Simulation summary

Crystal  Symmetry  Method  Remark  Result
As2 Ba1 Ni2  No. 12  DFT-PBE  -  cell volume V 203.4 Å³; number of formula units Z 2; volume per atom 20.34 Å³
AlB2-type YbSi2  -  DFT-r2SCAN  -  unit-cell volume (3 atoms) 54.81 Å³
Co2 Ir1 Ru1 Si8  No. 47  r²SCAN+rVV10  -  unit cell volume (Z = 1) 163.5 Å³
antifluorite K2PtCl6  No. 225  DFT-PBEsol  -  unit-cell volume (36 atoms) 915.9 Å³
Bi3 In3 Pd1  No. 107  DFT-PBEsol  -  unit cell volume 357.6 Å³; number of atoms in the cell 14
cubic perovskite SrNiO3  -  DFT-PBEsol  -  cell volume (Z = 1) 54.01 Å³
Cr1 Mo1 Ti2  No. 225  DFT-r2SCAN  not the ground state  unit-cell volume (16 atoms) 251.4 Å³; volume per atom 15.71 Å³
C3 Sr1  No. 194  r²SCAN+rVV10  -  unit cell volume 338.2 Å³; number of formula units Z 6
F4 Na1 Tl2  No. 12  r²SCAN+rVV10  -  unit cell volume (Z = 4) 481.9 Å³
CsRbPb2I6  P4/mmm  DFT-PBEsol  -  unit-cell volume (10 atoms) 485.1 Å³
C1 Mo2 N2 Zr1  No. 44  SOGGA  -  unit cell volume (Z = 2) 128.9 Å³
Cd1 Pb3 Se4  No. 139  DFT-r2SCAN  -  unit cell volume (16 atoms) 447.3 Å³
Mo5SiB2  I4/mcm  DFT-r2SCAN  -  unit cell volume 402.2 Å³; number of formula units Z 4
Hf1 O4 Si1  No. 65  PET-OMat-S+D3(BJ) (machine-learned potential)  -  cell volume V (Z = 2) 122.3 Å³
β-Y2NCl3  -  DFT-PBEsol  -  conventional cell volume (24 atoms) 533.2 Å³
HfZr2Pt4Ge2Si2  Immm  PET-OMat-S (machine-learned potential)  -  unit cell volume (Z = 2) 370.3 Å³; volume per atom 16.83 Å³
Mo2 Na2 O7  No. 64  DFT-r2SCAN  -  conventional cell volume (Z = 8) 1254 Å³
Cd2Mg3S3Se2  R3m  Hartree-Fock  -  unit cell volume (hexagonal axes) 797.8 Å³; number of formula units Z 3
Ag1 Cu5  No. 189  TM  -  volume of the conventional unit cell 73.50 Å³; number of atoms in the cell 6
At2 Cs1 Fr1  No. 123  PET-MAD-S 1.6 (machine-learned potential)  -  cell volume (4 atoms) 234.5 Å³
Ba1 Ir1 Sc1  No. 129  DFT-r2SCAN  -  volume of the unit cell (Z = 2) 180.8 Å³
Al4 Mn1 Ru5  No. 123  MACE-MPA-0 (machine-learned potential)  -  volume of the conventional unit cell (10 atoms) 135.3 Å³
Ge2 Y1  No. 191  BLYP  -  volume of the unit cell (Z = 1) 69.95 Å³
Al1 Ge1 Ta1  No. 43  DFT-r2SCAN  -  unit cell volume (24 atoms) 385.0 Å³; volume per atom 16.04 Å³
Cd2 Ga1 Li1 Te4  No. 121  DFT-HSE06  -  unit cell volume 523.3 Å³; number of formula units Z 2
Br2 Nb1 S2  No. 2  r²SCAN+D3(BJ)-ATM  -  conventional cell volume 247.3 Å³; number of atoms in the cell 10; volume per atom 24.73 Å³
N3 Na2 Sn1 Ta1  No. 186  DFT-r2SCAN  -  volume of the unit cell (Z = 2) 195.6 Å³
C2 Hf4 In1 Sb1  No. 187  MACE-MPA-0 (machine-learned potential)  -  unit-cell volume 140.5 Å³; number of formula units Z 1
Fe1 La1 Ni1 Si2  No. 119  DFT-HSE06  -  unit-cell volume (10 atoms) 159.8 Å³
Ta4Ge  Pnnm  DFT-r2SCAN  -  cell volume 523.5 Å³; number of atoms in the cell 30
GaTiTaO6  P42nm  MACE-MPA-0 (machine-learned potential)  -  unit cell volume (18 atoms) 198.5 Å³
Ga1 Ru4 V3  No. 47  DFT-r2SCAN  -  cell volume (Z = 1) 107.0 Å³; volume per atom 13.38 Å³